Formula & Space group & Functional & Refractive index at long wavelengths & Electronic permittivity & Refractive index at 589 nm & Birefringence at long wavelengths & Birefringence at 589 nm & Abbe number \\
\hline
RbVCl3 & #194 & r²SCAN+U+rVV10 shifted to the HSE06 gap & 1.75 & 3.06 & 1.78 & 0.060 & 0.069 & 41 \\
Nd2(C2O4)(HPO3)2·4H2O & #2 & r²SCAN shifted to the HSE06 gap & 1.59 & 2.52 & 1.60 & 0.101 & 0.107 & 61 \\